Simulation summary

At the PBEsol level, Mn5Fe2Co7 (P4/mmm) shows a volume of the conventional unit cell (Z = 1) of 155.4 Å³ and a volume per atom of 11.10 Å³. According to PBE, Zr2RuFeSe2 (R3m) has a volume of the conventional unit cell (hexagonal axes, Z = 3) of 320.8 Å³ and a volume per atom of 17.82 Å³.